DFT results

La2Rh2Ge (space group C2/c, #15) was studied in r2SCAN, harmonic, at constant volume, where its harmonic heat capacity CV at 298 K (r2SCAN) equals 122.0 J/(mol K).